Calculated properties

formula, space group, method, valence-band hole effective mass at an angle of 8° to the reciprocal axis a* [m_0], effective hole mass along a direction tilted 18° from the c axis [m_0], hole effective mass at 18° from the normal to the ac plane [m_0]
Ba₂Te₂S₅, "P-1, no. 2", r2SCAN+rVV10, 0.70, 0.94, 4.5